First-principles data

Within HSE06 hybrid DFT, europium hydride bromide (EuHBr) (P4/nmm) is found to have a magnetic moment per formula unit of 7.00 μB.

Within r²SCAN+U, MgCoMnF6 (Cmmm) is found to have a magnetic moment per formula unit of 5.00 μB.

Within DFT (PBE), CrGa8W (C2/m) (remark: another spin order may be lower) is found to have a magnetic moment per formula unit of 1.72 μB.

Within r²SCAN+rVV10, Cd5OS4 (I-4m2) is found to have a magnetic moment per formula unit of 0.00 μB.

BrErS (Pmmn) was studied in r²SCAN+D3(BJ) (remark: another spin order may be lower), where its magnetic moment per formula unit equals 3.0 μB.

ClGd2O4Sb (I4/mmm) was studied in r²SCAN+rVV10, where its magnetic moment per formula unit equals 7.00 μB.

Within HSE06 hybrid DFT, CCa2Mg2N4 (P63/mmc) is found to have a magnetic moment per formula unit of 0.00 μB.

Within r²SCAN+rVV10, Nb4Sr3Zn10 (P-6m2) (remark: the magnetic order is undecided) is found to have a magnetic moment per formula unit of 0.46 μB.

pyrochlore scandium digermanate was studied in r2SCAN meta-GGA, where its magnetic moment per formula unit equals 0.00 μB.

Within HSE06 hybrid DFT, Mg4O9Sb2 (P-3c1) is found to have a magnetic moment per formula unit of 0.00 μB.

Within r2SCAN meta-GGA, rock-salt lanthanum mononitride is found to have a magnetic moment per formula unit of 0.00 μB.

MnFeIrAl (F-43m) was studied in r2SCAN meta-GGA, where its magnetic moment per formula unit equals 0.00 μB.